Na (Im-3m)
functional: WC
conventional cell volume (2 atoms): 72.87 Å³

K3In3SnS8 (R-3m)
functional: r2SCAN+rVV10
conventional cell volume (hexagonal axes, 45 atoms): 1118 Å³